Calculated properties

r2SCAN + spin-orbit coupling run on NbSe2Cl2 (space group P-1), electrons (remark: The undoped crystal's own electrons and holes change the coefficient by 10 μV/K or more up to 10¹⁸ per cm³ at 900 K, and the second set's often at heavier doping and lower temperature too. Those values hang on the gap, and on giving electrons and holes the same relaxation time. r2SCAN usually makes a gap too narrow. HSE06 gives these bands a gap of 1.87 eV) finished: Seebeck coefficient α for a doping density of 1e+18/cm³ at 600 K = -727 uV/K, Seebeck coefficient α for a doping density of 1e+19/cm³ at 600 K = -529 uV/K, Seebeck coefficient α for a doping density of 1e+20/cm³ at 600 K = -330 uV/K, Seebeck coefficient α for a doping density of 1e+21/cm³ at 600 K = -133 uV/K
r2SCAN+U run on triclinic V3O2F6 (space group P-1, triclinic) finished: shear modulus of elasticity = 48.9 GPa, elastic modulus = 124 GPa, Poisson ratio = 0.27, crystallographic density D_x = 3.89 g cm⁻³, hydrostatic bulk modulus = 88.0 GPa, universal anisotropy index A^U = 0.88
r2SCAN+rVV10 shifted to the HSE06 gap run on trigonal AsI3 (arsenic triiodide) (space group P-31m, trigonal) finished: calculated excess of the optical onset over the energy gap = 0.06 eV, direct absorption onset at α = 10 μm⁻¹ = 2.63 eV, α at 589 nm (direct transitions only) = 0.00 per μm, η_max of an ideal 0.5 μm thick solar cell (direct transitions only) = 10.6 %
r²SCAN run on orthorhombic Bi2Ga2Al2O9 (bismuth gallium aluminum oxide) (space group Pbam, orthorhombic), (010)-oriented surface finished: γ_surf = 0.91 J m-2
r²SCAN run on orthorhombic YNi2Cu10 intermetallic (space group Fmmm, orthorhombic) finished: small-sphere absorption in water over the 400–700 nm range = 18 μm²/μm³, small-sphere absorption in water over the 700–1350 nm range = 4.2 μm²/μm³
r²SCAN run on trigonal Hf4InAlC2 (hafnium indium aluminum carbide) (space group P-3m1, trigonal) finished: unscreened Drude plasma energy = 4.16 eV, lowest bare plasma energy over all polarisations = 1.92 eV, lowest plasmon energy ħω_pl = 15.88 eV, fraction of incident sunlight absorbed by an opaque specimen = 49 %, luminous transmittance T_lum for a 10 nm thin film = 30 %, width of the hyperbolic frequency range = 0.00 eV
GGA-PBEsol run on Al2Cu, (010) film, about 8 Å thick ({110} on the underlying cubic axes), with Ru for the outermost Cu finished: average nearest-neighbor distance ⟨d_NN⟩ = 2.463 Å, out-of-plane distance between the outermost atoms = 7.356 Å, d_NN between a substituted site and the rest of the film = 2.462 Å
GGA-PBEsol run on RbAuSe (space group Cmcm), -1% biaxial strain in the (001) plane finished: longest Rb–neighbour distance in the first coordination sphere = 4.075 Å, strain along the (001) plane normal = 0.934 %
r2SCAN with HSE06's shift run on Ge29As16S55 glass (remark: a learned potential made the glass; this method failed a lab check: Tauc gap, between like materials) finished: calculated Tauc band gap = 1.838 eV
r2SCAN+rVV10 run on chalcopyrite MgGeAs2 (001) with a tetragonal AlInAs2 (001) [zincblende (100)] overlayer (remark: not checked against measurements) finished: valence band offset of AlInAs2 with respect to MgGeAs2 = -0.04 eV, conduction band offset of AlInAs2 with respect to MgGeAs2 = -0.12 eV
r2SCAN+rVV10 run on monoclinic Ca2PdCl8 (calcium palladium chloride) (space group C2/m, monoclinic) finished: b-axis hole mass m_h,b = 1.7 m_e, effective hole mass along a direction tilted 31° from the normal to the a–b plane = 12 m_e, hole effective mass m_h* at 5° to the [10−1] axis = 28 m_e
r²SCAN run on TiNb3N4 (space group Pm-3m), (110) surface (remark: perhaps lowered by a distortion) finished: γ_surf = 1.84 J m-2